Simulation summary

formula; space group; method; remark; result; experimental value
PtCo3Si8; Cmmm, No. 65; r2SCAN; -; "calculated density 6.230 g/cm^3; mean NN distance 2.304 Å; lattice constant a 7.619 Å; lattice parameter b 11.00 Å; unit-cell parameter c 3.795 Å; mean distance between the platinum site and the 8 closest atoms 2.461 Å"; -
TiMnRuGa; F-43m; r²SCAN+rVV10; -; "calculated density 8.21 g/cm^3; energy above the convex hull of competing phases 49 meV/atom; cohesive energy 5.03 eV/atom; total DOS at the Fermi energy 0.46 per eV per atom"; -
Li2CuAlSi2; P-4m2; r2SCAN; -; "calculated density 2.78 g/cm^3; energy above the convex hull of competing phases 175 meV/atom; cohesive energy 3.39 eV/atom; total DOS at the Fermi energy 0.31 per eV per atom"; -
LaTa2NbN6; C2/m, No. 12; r2SCAN; -; "calculated density 8.31 g/cm^3; energy above the convex hull of competing phases 139 meV/atom; cohesive energy 6.71 eV/atom"; -
YHfZr4GeNbO16; P-42m, No. 111; r2SCAN; -; "calculated density 6.42 g/cm^3; energy above the convex hull of competing phases 27 meV/atom; cohesive energy 7.13 eV/atom"; -
amorphous germanium-silicon-selenium-sulfur (41 at.% Ge, 25 at.% Si, 29 at.% Se and 5 at.% S); -; r²SCAN+rVV10; a learned potential made the glass; "mass density (ρ) 4.128 g/cm^3; elastic modulus 51.154 GPa; ⟨CN⟩ 3.317; mean bond distance 2.403 Å; energy of formation ΔEf -0.064 eV/atom"; -
Ti3Ge2N2; P63/mmc, No. 194; r2SCAN; -; "calculated density 5.97 g/cm^3; energy above the convex hull of competing phases 87 meV/atom; cohesive energy 5.71 eV/atom; total DOS at the Fermi energy 0.42 per eV per atom"; -
Ga2TiO4Se; C2/m; r²SCAN+U+rVV10; -; "calculated density 4.40 g/cm^3; energy above the convex hull of competing phases 118 meV/atom"; -
BeCdO2; Pmn21; HSE06; -; "calculated density 6.208 g/cm^3; mean NN distance 1.759 Å; lattice constant a 3.015 Å; lattice parameter b 6.687 Å; unit-cell parameter c 4.071 Å; avg. 1NN shell distance (O site) 1.686 Å"; -
Gd2SnO5; Cm; r²SCAN+rVV10; -; "calculated density 7.96 g/cm^3; energy above the convex hull of competing phases 27 meV/atom; cohesive energy 6.42 eV/atom"; -
AlSeCl; Pmmn, No. 59; HSE06+D3; -; "calculated density 3.556 g/cm^3; mean NN distance 2.398 Å; lattice constant a 3.469 Å; lattice parameter b 5.142 Å; unit-cell parameter c 7.403 Å; mean distance between the aluminum site and the 6 closest atoms 2.473 Å"; AlSeCl (monoclinic, P21/m): density = 2.43 g/cm³
CrCoGa; P-3m1, No. 164; r2SCAN; -; "calculated density 7.98 g/cm^3; cohesive energy 3.82 eV/atom; total DOS at the Fermi energy 0.44 per eV per atom"; -
amorphous Ta68Zr18Al14 oxide; -; r²SCAN+rVV10; a learned potential made the glass; mass density (ρ) 6.88 g/cm^3; -
MnSi2O6; P-1, No. 2; r²SCAN+U+rVV10; -; "calculated density 3.30 g/cm^3; energy above the convex hull of competing phases 57 meV/atom"; -
WMn2Pt; P4/mmm, No. 123; PBEsol; -; "calculated density 15.70 g/cm^3; mean NN distance 2.610 Å; mean separation ⟨d⟩ between tungsten and its 12 closest neighbors 2.636 Å"; -
MoO2(HPO4)·H2O; P21/m, No. 11; r²SCAN+rVV10; -; calculated density 2.92 g/cm^3; -